Calculated properties

* Cd<sub>3</sub>Mg<sub>4</sub>O<sub>7</sub> (C2/m): SevenNet-l3i5 (machine-learned potential) cell volume 321.8 Å³, number of formula units Z 2, volume per atom 11.49 Å³
* Al<sub>4</sub>Ga<sub>2</sub>N<sub>3</sub>As<sub>3</sub> (Cm): r²SCAN conventional cell volume (Z = 2) 384.1 Å³
* AlAu<sub>6</sub>Zr (P4/mmm): PBEsol unit cell volume 138.7 Å³, number of formula units Z 1
* chalcopyrite InAuTe<sub>2</sub>: MACE-MPA-0 (machine-learned potential) cell volume 548.4 Å³, number of atoms in the cell 16, volume per atom 34.28 Å³
* SnGeTe<sub>2</sub> (Cm): PET-OMat-S (machine-learned potential) unit cell volume 246.6 Å³, number of formula units Z 2
* MoCr<sub>4</sub>Nb<sub>2</sub>Ta (Pmmm): HSE06 volume of the unit cell (8 atoms) 114.1 Å³
* Tl<sub>2</sub>Ge<sub>2</sub>Se<sub>5</sub> (C2/c): r2SCAN+rVV10 unit-cell volume 2079 Å³, number of formula units Z 8
* Y<sub>6</sub>C<sub>3</sub>Se<sub>2</sub>S (C2/m): r²SCAN conventional cell volume 475.9 Å³, number of formula units Z 2